r2SCAN+rVV10 run on cubic ordered GaSb₀.₇₅As₀.₂₅ in P4̄3m, cubic finished: bulk modulus = 59 GPa
r2SCAN+rVV10 run on HfTaS2Se2 in P-3m1 finished: bulk modulus = 40 GPa
r2SCAN run on tetragonal TcTa₄Ba₃O₁₅ in P4/mbm, tetragonal finished: bulk modulus = 185 GPa
r2SCAN+rVV10 run on monoclinic Ag₆BiO₁₁C in Cc, monoclinic finished: bulk modulus = 129 GPa
PBEsol run on trigonal NiCo₂Hf₃Si₃ in P3m1, trigonal finished: bulk modulus = 154 GPa
BEEF-vdW run on AgCuSb in F-43m finished: bulk modulus = 68 GPa
r2SCAN run on tetragonal SnIn in P4/mmm, tetragonal, 3 + 3 superlattice finished: bulk modulus = 36 GPa
PET-OMat-S (machine-learned potential) run on rhombohedral Cu₂RuCa in R3m, rhombohedral finished: bulk modulus = 62 GPa
r2SCAN run on La5AgTe4 in Immm finished: bulk modulus = 55 GPa
PET-OMat-S (machine-learned potential) run on Zr2TiCu in P4/mmm finished: bulk modulus = 102 GPa
r2SCAN run on orthorhombic ZnPtLaCa in Amm2, orthorhombic finished: bulk modulus = 57 GPa
r2SCAN run on tetragonal CuPt₅Rh₄ in P4/mmm, tetragonal finished: bulk modulus = 247 GPa
r2SCAN run on orthorhombic Ga₈Rh₃Er₃ in Immm, orthorhombic finished: bulk modulus = 108 GPa
r2SCAN+rVV10 run on orthorhombic SnAg₂Se₂S in Cmc2₁, orthorhombic finished: bulk modulus = 48 GPa
SevenNet-0 (machine-learned potential) run on rhombohedral CoRuTi₂Sb₂ in R3m, rhombohedral finished: bulk modulus = 122 GPa
PET-OMAD-S (machine-learned potential) run on CsKNa2Zn4P4 in I4mm finished: bulk modulus = 26 GPa
r2SCAN run on tetragonal Bi₂Ti₂SrO in P4/mmm, tetragonal finished: bulk modulus = 69 GPa
r2SCAN run on hexagonal Mn₂Ge in P6₃/mmc, hexagonal finished: bulk modulus = 87 GPa
r2SCAN run on hexagonal Hf₄SbAsP₂ in P6̄m2, hexagonal finished: bulk modulus = 137 GPa
LDA run on tetragonal aluminum thiophosphate in I4̄, tetragonal finished: bulk modulus = 31 GPa
PBEsol run on Na3ScCl6 in R-3, on the lattice of Na3LuCl6 finished: bulk modulus = 18 GPa
r2SCAN run on Nd2SnS5 in Pbam finished: bulk modulus = 76 GPa
r2SCAN run on rhombohedral In₄AuIr₂ in R3̄m, rhombohedral finished: bulk modulus = 101 GPa
r2SCAN+rVV10 run on monoclinic CdSr₂TeO₆ in P2₁/c, monoclinic finished: bulk modulus = 134 GPa